At the MACE-MPA-0 (machine-learned potential) level, anatase-type ZrO2 shows a cell volume V of 179.9 Å³ and a number of atoms in the cell of 12. According to r2SCAN meta-GGA, GaB2NAs2 [P3m1] has a cell volume V of 78.55 Å³ and a number of atoms in the cell of 6.